Computed values

Calculations on monoclinic ordered Sc₀.₇₅In₀.₂₅N (C2/c, #15) (-1.5% isotropic strain within the (001) plane) with DFT-PBEsol yield an electron effective mass of 0.39 m_e.

Calculations on BiCrTiO6 (P42nm) with r²SCAN+U yield an electron effective mass of 1.40 m_e.

With r²SCAN+rVV10, we obtain for CH6GeI3N3 (P21/c) an electron effective mass of 1.30 m_e.

With r²SCAN+rVV10, we obtain for monoclinic C₁₆H₁₂ClNO₂S (Cc, #9) an electron effective mass of 18.00 m_e.

With r²SCAN+U, we obtain for MgNiAl4O8 (R3m) an electron effective mass of 0.41 m_e.

Calculations on NaInSnS4 (I-4) with r²SCAN+rVV10 yield an electron effective mass of 0.34 m_e.

With DFT-r2SCAN, we obtain for orthorhombic Lu₂BaS₄ (Pnma, #62) an electron effective mass of 0.47 m_e.

Calculations on K4NpTa3O12 (Im-3m) with DFT-r2SCAN yield an electron effective mass of 7.10 m_e.

Calculations on MgCrTi(PO4)3 (R3c) with r²SCAN+U yield an electron effective mass of 37.00 m_e.

Calculations on rhombohedral CuSr₂O₂Cl (R-3m, #166) with r²SCAN+rVV10 (remark: doubtful) yield an electron effective mass of 0.67 m_e.

Calculations on orthorhombic PbBaGeO₄ (P2₁2₁2₁, #19) with DFT-r2SCAN yield an electron effective mass of 1.80 m_e.

With DFT-PBEsol, we obtain for triclinic AuNa₄I₂Cl (P-1, #2) an electron effective mass of 0.34 m_e.

With DFT-r2SCAN, we obtain for monoclinic Pb₂Zn₂Rb₃Cs (Pm, #6) an electron effective mass of 0.27 m_e.

With HSE06+D3(BJ), we obtain for monoclinic TiHf₃N₄Br₄ (Pm, #6) an electron effective mass of 1.02 m_e.

As measured, SiO2 (amorphous) has an electron mass of 0.5 m_e (film, tunnelling effective mass, thermally grown thin oxide, Fowler-Nordheim tunnelling). Calculations on β-cristobalite silicon dioxide (I-42d, #122) with LAK yield an electron effective mass of 0.56 m_e.

Calculations on monoclinic Mg₂SnRb₂Te₄ (C2/m, #12) with DFT-HSE06 (remark: doubtful) yield an electron effective mass of 0.40 m_e.

With r²SCAN+rVV10, we obtain for triclinic ordered LaSe₁.₇₅S₀.₂₅ (P1, #1) an electron effective mass of 0.42 m_e.

With r²SCAN+rVV10, we obtain for monoclinic UMg₂K₃Se₆ (C2/m, #12) an electron effective mass of 7.90 m_e.

With DFT (LDA), we obtain for tetragonal C₄H₁₂Br₂CuN₂₀ (P4nc, #104) (remark: doubtful) an electron effective mass of 8.97 m_e.

With r²SCAN+rVV10, we obtain for hexagonal YLaH₂I₄ (P-6m2, #187) an electron effective mass of 2.10 m_e.

Calculations on RbCdScS3 (P21/m) with r²SCAN+rVV10 yield an electron effective mass of 1.00 m_e.

With r²SCAN+rVV10, we obtain for chalcopyrite InAlAs2 (I-42d) an electron effective mass of 0.09 m_e.

Calculations on Ba2LuAgO4 (P4/mmm) with DFT-r2SCAN yield an electron effective mass of 1.28 m_e.

Calculations on rhombohedral TiHfBa₂S₆ (R-3m, #166) with DFT-r2SCAN yield an electron effective mass of 0.31 m_e.